{"compound": "AuV3N", "space_group": "Pm-3m, #221", "method": "DFT (r2SCAN)", "intensity reflection coefficient at 450 nm [%]": 48, "intensity reflection coefficient at 550 nm [%]": 56, "intensity reflection coefficient at 633 nm [%]": 55, "intensity reflection coefficient at 650 nm [%]": 54}
{"compound": "Rh3PtGa2", "space_group": "P2/m", "method": "DFT (r2SCAN)", "intensity reflection coefficient at 450 nm [%]": 57, "intensity reflection coefficient at 550 nm [%]": 58, "intensity reflection coefficient at 633 nm [%]": 59, "intensity reflection coefficient at 650 nm [%]": 60}
{"compound": "Sn2PtCa", "space_group": "Cmcm, #63", "method": "DFT (r2SCAN)", "intensity reflection coefficient at 450 nm [%]": 53, "intensity reflection coefficient at 550 nm [%]": 53, "intensity reflection coefficient at 633 nm [%]": 50, "intensity reflection coefficient at 650 nm [%]": 49}
{"compound": "ZnRu4Zr5", "space_group": "P4/mmm, #123", "method": "DFT (r2SCAN)", "intensity reflection coefficient at 450 nm [%]": 48, "intensity reflection coefficient at 550 nm [%]": 52, "intensity reflection coefficient at 633 nm [%]": 56, "intensity reflection coefficient at 650 nm [%]": 56}
{"compound": "BaIn2Sb2", "space_group": "P63/mmc", "method": "r2SCAN+rVV10", "intensity reflection coefficient at 450 nm [%]": 54, "intensity reflection coefficient at 550 nm [%]": 47, "intensity reflection coefficient at 633 nm [%]": 45, "intensity reflection coefficient at 650 nm [%]": 45}
{"compound": "IrSrAs", "space_group": "I41md, #109", "method": "DFT (r2SCAN)", "intensity reflection coefficient at 450 nm [%]": 49, "intensity reflection coefficient at 550 nm [%]": 49, "intensity reflection coefficient at 633 nm [%]": 45, "intensity reflection coefficient at 650 nm [%]": 45}
{"compound": "Ba2Pd5P", "space_group": "I4mm", "method": "DFT (r2SCAN)", "intensity reflection coefficient at 450 nm [%]": 39, "intensity reflection coefficient at 550 nm [%]": 45, "intensity reflection coefficient at 633 nm [%]": 46, "intensity reflection coefficient at 650 nm [%]": 47}
{"compound": "Y3GeSe2", "space_group": "Immm", "method": "DFT (r2SCAN)", "intensity reflection coefficient at 450 nm [%]": 31, "intensity reflection coefficient at 550 nm [%]": 31, "intensity reflection coefficient at 633 nm [%]": 31, "intensity reflection coefficient at 650 nm [%]": 30}
{"compound": "AgZr4S8", "space_group": "F-43m", "method": "DFT (r2SCAN)", "intensity reflection coefficient at 450 nm [%]": 35, "intensity reflection coefficient at 550 nm [%]": 32, "intensity reflection coefficient at 633 nm [%]": 27, "intensity reflection coefficient at 650 nm [%]": 27}
{"compound": "Sn5Sc2", "space_group": "Pmmn, #59", "method": "DFT (r2SCAN)", "intensity reflection coefficient at 450 nm [%]": 60, "intensity reflection coefficient at 550 nm [%]": 62, "intensity reflection coefficient at 633 nm [%]": 65, "intensity reflection coefficient at 650 nm [%]": 65}
{"compound": "ScZr4P5", "space_group": "I4/mmm", "method": "DFT (r2SCAN)", "intensity reflection coefficient at 450 nm [%]": 38, "intensity reflection coefficient at 550 nm [%]": 36, "intensity reflection coefficient at 633 nm [%]": 35, "intensity reflection coefficient at 650 nm [%]": 35}
{"compound": "Ni9Cr2Mo", "space_group": "P4/mmm, #123", "method": "DFT (r2SCAN)", "intensity reflection coefficient at 450 nm [%]": 67, "intensity reflection coefficient at 550 nm [%]": 66, "intensity reflection coefficient at 633 nm [%]": 65, "intensity reflection coefficient at 650 nm [%]": 65}